compound  symmetry  method  result
Cs2Ca2TeO6  C2/m, monoclinic  HSE06  calculated minimum direct energy gap 4.67 eV
RbY(TeO3)2  Pnma  r2SCAN, corrected for spin-orbit coupling  calculated minimum direct energy gap 3.49 eV
TlCaFe2Br8  P1, triclinic  HSE06  calculated minimum direct energy gap 2.35 eV; calculated band gap with SOC 1.43 eV
K4MnBr6  R-3c, rhombohedral  HSE06  calculated minimum direct energy gap 5.07 eV
K2Sc2UTe6  C2/m  HSE06  calculated minimum direct energy gap 1.65 eV
TlPaBr6  C2/m, monoclinic  r2SCAN+rVV10  calculated minimum direct energy gap 2.20 eV; calculated band gap with SOC 2.01 eV
BiMg2O2(AsO4)  Cmcm, orthorhombic  HSE06  calculated minimum direct energy gap 4.85 eV
MnPo  F-43m  HSE06  calculated minimum direct energy gap 2.18 eV
Rb3CeAc2Se6  C2/m, monoclinic  HSE06  calculated minimum direct energy gap 3.34 eV
Ca4SiN4  P2_1/c, monoclinic  HSE06  calculated minimum direct energy gap 2.46 eV; calculated band gap with SOC 2.46 eV
FrNa2NbO4  I-42m  r2SCAN  calculated minimum direct energy gap 4.11 eV; calculated band gap with SOC 3.91 eV; calculated direct gap E_g,dir with spin-orbit coupling included 3.91 eV
Sr4Al6CrO16  I-4m2, tetragonal  HSE06  calculated minimum direct energy gap 4.07 eV; calculated band gap with SOC 4.07 eV
Cd4TeSe3  P-4m2, tetragonal  HSE06  calculated minimum direct energy gap 1.35 eV; calculated band gap with SOC 1.12 eV
SrO2  I4/mmm, tetragonal  GW (G0W0@r2SCAN)  calculated minimum direct energy gap 5.92 eV; quasiparticle weight at the valence band maximum 0.79; Z factor at the conduction band edge 0.87; calculated band gap with SOC 5.91 eV; calculated direct gap E_g,dir with spin-orbit coupling included 5.91 eV
CuFe2H2As2O10  P-1, triclinic  r2SCAN+U  calculated minimum direct energy gap 1.88 eV
Y2ZrO5  Pnma, orthorhombic  HSE06  calculated minimum direct energy gap 4.70 eV; calculated band gap with SOC 4.69 eV
Sr3As4O12Br2  P-3  HSE06  calculated minimum direct energy gap 4.67 eV
CuAsBr  R-3m, rhombohedral  HSE06  calculated minimum direct energy gap 0.06 eV; calculated band gap with SOC 0.00 eV
PdAsO4  C2/c, monoclinic  HSE06  calculated minimum direct energy gap 1.63 eV
Na2Sn(C2O4)2  C2/c  HSE06  calculated minimum direct energy gap 4.14 eV; calculated band gap with SOC 4.10 eV; calculated direct gap E_g,dir with spin-orbit coupling included 4.14 eV
La3InTe6  Cmc2_1, orthorhombic  HSE06  calculated minimum direct energy gap 1.70 eV
RaCeCuS3  Cmcm, orthorhombic  r2SCAN+rVV10  calculated minimum direct energy gap 0.31 eV; calculated band gap with SOC 0.27 eV
Eu2AtBr3  P6_3mc, hexagonal  HSE06  calculated minimum direct energy gap 3.12 eV; calculated band gap with SOC 2.85 eV
Zn2Ga2O5  Cmcm, orthorhombic  HSE06  calculated minimum direct energy gap 2.84 eV; calculated band gap with SOC 2.84 eV